DFT results

formula & case & functional & result & experimental value \\
\hline
delta′-NbN & - & r²SCAN & lowest optical phonon at the zone centre (negative if imaginary) 172.7 cm⁻¹; resistivity from phonons at 300 K (in the basal plane) 19.65 μΩ cm; resistivity from phonons at 300 K (along c) 15.68 μΩ cm; electron-phonon coupling constant λ 0.184; electrons' mean free path at 300 K 15.45 nm & NbN (phase not stated): resistivity 60 μΩ cm (293 K), resistivity 78 μΩ cm, electron–phonon coupling constant 0.95 (femtosecond pump-probe reflectivity) \\
CsCl-type IrAl & biaxially strained by -1.5% in the (001) plane, cell otherwise fixed & GGA-PBEsol & lowest optical phonon at the zone centre (negative if imaginary) 311.9 cm⁻¹ & - \\